Task: estimate the r2SCAN+rVV10 result for OsOCl3 (space group P4_2/mnm).
Answer: NN Os–O separation 1.85 Å and NN Os–Cl separation 2.25 Å

Task: estimate the HSE06 hybrid DFT result for Ca at the Hf position (Ca_Hf) in monoclinic HfO2 (space group P2_1/c) (remark: the host may rearrange around Ca_Hf(0)).
Answer: E(0/2-) - E_VBM 1.22 eV and E_CBM - E(0/2-) 4.47 eV